DFT results

| formula | space group | system | method | remark | result |
|---|---|---|---|---|---|
| Tl₂MnSnSe₄ | I4̄2m, No. 121 | - | r2SCAN+rVV10 | - | nearest neighbours (Sn–Se) 2.55 Å; nearest neighbours (Mn–Se) 2.58 Å; nearest neighbours (Tl–Tl) 3.36 Å |
| PtBe₁₂ | I4/mmm, No. 139 | - | DFT (r2SCAN) | - | mean interband ε2 from 800 to 2500 nm 23 |
| Sr₂Cu₂In | Immm, No. 71 | - | DFT (PBEsol) | - | shear modulus 20 GPa; Young's modulus 51 GPa |
| MoCo2Rh | Cmcm | - | r2SCAN with spin–orbit coupling | - | orbital moments (spins along a, Mo) -0.005 μB; orbital moments (spins along a, Co) 0.049 μB; orbital moments (spins along c, Co) 0.054 μB; orbital moments (spins along c, Rh) -0.001 μB |
| Ba₄SrO₅ | I4/m, No. 87 | - | DFT (r2SCAN) | - | hole mass (in the ab plane) 6.4 m_e; hole mass (along c) 0.39 m_e |
| AgAuIn₂O₄ | P6̄m2, No. 187 | for T = 600 K | DFT (r2SCAN) | - | lattice thermal conductivity 8.8 W/(m K); isotopically pure lattice thermal conductivity 8.8 W/(m K); lattice thermal conductivity in 100 nm grains 5.5 W/(m K); lattice thermal diffusivity 3.3 mm²/s; isochoric heat capacity 2.66 MJ/(m³ K); heat capacity weighted anharmonic linewidth percent of frequency 4.5 |
| TiW₃B₄ | Pmm2, No. 25 | - | DFT (r2SCAN) | - | elastic constant (C44) 250 GPa; elastic constant (C55) 220 GPa; elastic constant (C66) 269 GPa |
| LaCoZnGa₂ | P4/mmm, No. 123 | - | DFT (r2SCAN) | metallic, and in good metals electrons carry most of the heat | bulk over shear modulus 1.78; longitudinal sound speed 4.70 km/s; transverse sound speed 2.66 km/s; mean sound speed 2.96 km/s; Debye temperature 329 K; minimum lattice thermal conductivity 0.78 W/(m K) |